Simulation summary

Within HSE06, on the structure from r²SCAN, of the electrons alone, at long wavelengths, orthorhombic GeO4Ti [Cmmm] is found to have a n (HSE06) of 2.210 and an optical birefringence from the HSE06 hybrid functional of 0.225.